Simulation summary

Li2FeScO4 [I-4m2]; r²SCAN+U; largest site-resolved magnetic moment 3.95 μ_B; saturation magnetisation μ_0M_s 0.00 T; FM stabilisation energy against the most favourable competing order -178 meV per magnetic atom
K6Sr2Ti3Ru4TeO24 [R-3m]; r2SCAN; largest site-resolved magnetic moment 1.39 μ_B; saturation magnetisation μ_0M_s 0.00 T; FM stabilisation energy against the most favourable competing order -115 meV per magnetic atom
CuSnF6 [P-1]; r²SCAN+U; largest site-resolved magnetic moment 0.84 μ_B; saturation magnetisation μ_0M_s 0.00 T; FM stabilisation energy against the most favourable competing order -1 meV per magnetic atom
Sc4B3Bi [Cm]; r2SCAN (remark: the magnetic order is undecided); largest site-resolved magnetic moment 0.12 μ_B; saturation magnetisation μ_0M_s 0.01 T; magnitude of the spin polarisation P at the Fermi energy 2 %
MnNi4Al2Si [R-3m]; r2SCAN; largest site-resolved magnetic moment 3.67 μ_B; saturation magnetisation μ_0M_s 0.00 T; magnitude of the spin polarisation P at the Fermi energy 0.00 %; FM stabilisation energy against the most favourable competing order -27 meV per magnetic atom
Mn2AlO2F3 [Pnma]; r²SCAN+U; largest site-resolved magnetic moment 4.20 μ_B; saturation magnetisation μ_0M_s 0.00 T; FM stabilisation energy against the most favourable competing order -24 meV per magnetic atom
Cr(OH)Cl2 [C2/c]; r²SCAN+U; largest site-resolved magnetic moment 2.46 μ_B; saturation magnetisation μ_0M_s 0.41 T; FM stabilisation energy against the most favourable competing order 4.9 meV per magnetic atom
YFe2Al [R-3m]; r2SCAN; largest site-resolved magnetic moment 2.50 μ_B; saturation magnetisation μ_0M_s 0.00 T; magnitude of the spin polarisation P at the Fermi energy 0.00 %; FM stabilisation energy against the most favourable competing order -32 meV per magnetic atom
KCoSe2 [C2/c]; r²SCAN+rVV10; largest site-resolved magnetic moment 2.30 μ_B; saturation magnetisation μ_0M_s 0.00 T; FM stabilisation energy against the most favourable competing order -74 meV per magnetic atom
VMn2B4 [Immm]; r2SCAN; largest site-resolved magnetic moment 2.29 μ_B; saturation magnetisation μ_0M_s 0.93 T; magnitude of the spin polarisation P at the Fermi energy 19 %; FM stabilisation energy against the most favourable competing order 61 meV per magnetic atom
Ti5VC3N3 [C2/m]; r2SCAN (remark: the magnetic order is undecided); largest site-resolved magnetic moment 0.52 μ_B; saturation magnetisation μ_0M_s 0.00 T; magnitude of the spin polarisation P at the Fermi energy 0.00 %; FM stabilisation energy against the most favourable competing order -7 meV per magnetic atom
Ca5VP4 [Pmc2_1]; r2SCAN; largest site-resolved magnetic moment 1.18 μ_B; saturation magnetisation μ_0M_s 0.00 T; magnitude of the spin polarisation P at the Fermi energy 26 %